Compound	Symmetry	Case	Theory	Remark	Result
YF3	P6_3/m	Ca(Y) center, under the most favorable growth conditions for the defect	r2SCAN with HSE06 band edges	further charges may be stable	formation energy (E_F = E_g/2) -1.64 eV
LaMg2SbO6	R3	-	r²SCAN	-	crystallographic density D_x 5.557 g/cm3; average nearest-neighbor distance 2.041 Å; lattice parameter along the a axis 5.394 Å; c lattice constant 14.42 Å; mean bond length between the La site and its 6 nearest neighbours 2.469 Å
TaSe3	P21/m	(100) surface, ending in half a plane of Se over half a plane of Se and Ta	r2SCAN+rVV10	-	isotropic surface stress f (tensile positive) 0.4 N/m
Cs2Zn2O3	C2/m	-	HSE	-	theoretical bandgap energy 3.3 eV
Nb2V9SiB6	P4/mcc	(101) surface	r²SCAN	-	surface energy σ 3.5 J m⁻²
Ag5Pd3	Cmmm	-	r²SCAN	-	average Bader volume of Pd 16.8 Å3; average Bader volume of Ag 16.0 Å3
Mg3SeS2	Immm	S(i) center	HSE	-	(+1/+2) CTL above the VBM 0.05 eV; (+1/+2) CTL below the CBM 3.17 eV; (0/+1) CTL above the VBM 0.48 eV; (0/+1) CTL below the CBM 2.74 eV
TiOCl	Pmmn	-	r2SCAN+U+rVV10	-	√⟨u²⟩ per Cartesian component for Ti at 298 K 0.082 Å; √⟨u²⟩ per Cartesian component for O at 298 K 0.089 Å; √⟨u²⟩ per Cartesian component for Cl at 298 K 0.123 Å
ZnCaO2	Pna2_1	-	r²SCAN	-	avg. on-site spring constant k of Ca 162 N/m; avg. on-site spring constant k of Zn 168 N/m; avg. on-site spring constant k of O 165 N/m
wurtzite GaN	P6_3mc	F(N)-Ge(Ga) pair	r²SCAN	-	complex binding energy (F(N)⁺² + Ge(Ga)⁺¹ → (F(N)-Ge(Ga))⁺³, positive if bound) -1.48 eV; complex binding energy (F(N)⁰ + Ge(Ga)⁺¹ → (F(N)-Ge(Ga))⁺¹, positive if bound) 0.98 eV
Cu4SiP8	I4_1/a	-	r2SCAN + spin-orbit coupling	The undoped crystal's own electrons and holes change the coefficient by 10 μV/K or more up to 10¹⁸ per cm³ at 900 K, and the second set's often at heavier doping and lower temperature too. Those values hang on the gap, and on giving electrons and holes the same relaxation time. r2SCAN usually makes a gap too narrow. HSE06 gives these bands a gap of 1.91 eV	intrinsic S_aa(900 K) -85 uV/K; undoped thermopower at 900 K with ∇T along c -187 uV/K
Pb2PtRhTi2	P-6m2	-	PET-OMat-S (machine-learned potential)	-	average volume per atom 19 A^3/atom